Computed values

Task: estimate the r2SCAN result for hexagonal YO3H3.
Answer: heat capacity C_v at 50 K 11.2 J/(mol K), heat capacity C_v at 100 K 38.5 J/(mol K), heat capacity C_v at 200 K 83.3 J/(mol K), heat capacity C_v at 298 K 108.5 J/(mol K), heat capacity C_v at 600 K 136.5 J/(mol K) and heat capacity C_v at 1000 K 147.7 J/(mol K)